DFT results

Sr2Cd2SbAsF2 (R3m, #160) was studied in r²SCAN+rVV10, where its unit cell volume (hexagonal axes) equals 566.9 Å³ and its number of formula units Z equals 3.

Within PET-MAD-S 1.6 (machine-learned potential), CaGeBr6 (Fm-3m) is found to have a unit cell volume (Z = 4) of 1230 Å³.

Within DFT-r2SCAN, ThZn2Al2 (I4/mmm, #139) is found to have a unit cell volume (Z = 2) of 189.6 Å³.

Within optB88-vdW, Ge2SbAsTe5 (P3m1, #156) is found to have a unit cell volume (9 atoms) of 273.2 Å³.

Cs2NaAsBr6 (Fm-3m) was studied in DFT-r2SCAN, where its unit cell volume (Z = 4) equals 1373 Å³.

Within DFT-PBEsol, ordered Ba0.5Ca0.5HfO3 (P4/mmm, #123) is found to have a unit cell volume (10 atoms) of 138.7 Å³.

Within PBEsol+D3(BJ), ordered Na0.75Li0.25H (Pm-3m, #221) is found to have a unit cell volume of 93.07 Å³ and a number of atoms in the cell of 8.

Within DFT-PBEsol, Ti4PbSb (P-6m2, #187) is found to have a unit cell volume of 107.9 Å³ and a number of formula units Z of 1.

Sr2PbAl3Ge3H3 (R3) was studied in DFT-PBEsol, where its unit cell volume (hexagonal axes) equals 677.4 Å³ and its number of atoms in the cell equals 36.

Na4CuAgSb2 (C2/m) was studied in r²SCAN+rVV10, where its unit cell volume (16 atoms) equals 396.3 Å³.

LiOH (P4/nmm, #129) was studied in DFT-HSE06, where its unit cell volume (Z = 2) equals 56.70 Å³.

NdBi2 (Cmcm, #63) was studied in r²SCAN+rVV10, where its unit cell volume (12 atoms) equals 366.8 Å³.

Within DFT-PBEsol, HfNb2MoC4 (C2/m, #12) is found to have a unit cell volume of 176.7 Å³ and a number of atoms in the cell of 16.

La6ZnAl3 (P21/m, #11) was studied in DFT-r2SCAN, where its unit cell volume equals 575.0 Å³, its number of formula units Z equals 2 and its volume per atom equals 28.75 Å³.

Within MACE-MPA-0 (machine-learned potential), PbSc2B2O7 (R32, #155) is found to have a unit cell volume (hexagonal axes, Z = 3) of 618.7 Å³ and a volume per atom of 17.19 Å³.

LiCNS (Pnma, #62) was studied in DFT-HSE06, where its unit cell volume equals 247.0 Å³ and its number of atoms in the cell equals 16.